Simulation summary

According to hybrid DFT (HSE06), FeRh3Al2 (P4/mmm) has a net magnetisation per formula unit of 4.63 μB. According to DFT (PBEsol), HfIrSn (No. 216) has a net magnetisation per formula unit of 0.00 μB. According to hybrid DFT (HSE06), SiTeO₄ (No. 62) has a net magnetisation per formula unit of 0.00 μB. At the DFT (r2SCAN) level, Y₃Ni₆Cu₂ (No. 229) shows a net magnetisation per formula unit of 0.00 μB. According to DFT (r2SCAN), GaAl₄N₅ (No. 156) has a net magnetisation per formula unit of 0.00 μB. At the DFT (r2SCAN) level, ZrScRu₂Co₄C₂ (No. 139) (remark: another spin order may be lower) shows a net magnetisation per formula unit of 2.79 μB. At the DFT (r2SCAN) level, LiSr₃MoO₆ (No. 15) (remark: the magnetic order is undecided) shows a net magnetisation per formula unit of 1.00 μB. At the DFT (r2SCAN) level, Sc3AlO (Pm-3m) shows a net magnetisation per formula unit of 0.00 μB. According to DFT (PBE), Ba₇Co₄Ge₉ (No. 42) has a net magnetisation per formula unit of 0.00 μB. At the r²SCAN+rVV10 level, HfNF (No. 123) shows a net magnetisation per formula unit of 0.00 μB. At the r²SCAN+U level, Hg₂MnF₆ (No. 162) shows a net magnetisation per formula unit of 0.00 μB. According to r²SCAN+rVV10, CuBTe (No. 202) has a net magnetisation per formula unit of 0.00 μB. According to r²SCAN+rVV10, Mg₄Se₃S (No. 187) has a net magnetisation per formula unit of 0.00 μB. According to r²SCAN+U, Li₃Mn₂Cl₈ (No. 12) has a net magnetisation per formula unit of 9.00 μB. At the DFT (r2SCAN) level, SrZnSn₂ (No. 63) shows a net magnetisation per formula unit of 0.00 μB. At the DFT (r2SCAN) level, Pt₂IrGa (No. 129) shows a net magnetisation per formula unit of 0.00 μB. At the DFT (r2SCAN) level, CsTeOF₅ (No. 1) shows a net magnetisation per formula unit of 0.00 μB. According to DFT (r2SCAN), Na2MnSe4 (I-42d) has a net magnetisation per formula unit of 0.00 μB. According to r²SCAN-L, Sr₂Ge (No. 225) has a net magnetisation per formula unit of 0.00 μB. At the r²SCAN+rVV10 level, AgCuHgGeSe₄ (No. 82) shows a net magnetisation per formula unit of 0.00 μB. According to WC, Nb₂MoIn₉ (No. 69) (remark: another spin order may be lower) has a net magnetisation per formula unit of 0.59 μB. At the DFT (r2SCAN) level, Pt₇CdSi₂ (No. 139) shows a net magnetisation per formula unit of 0.00 μB. According to r²SCAN+U, MgV₅O₁₀ (No. 1) has a net magnetisation per formula unit of 7.00 μB. According to hybrid DFT (HSE06), GaAl₃O₆ (No. 206) has a net magnetisation per formula unit of 0.00 μB.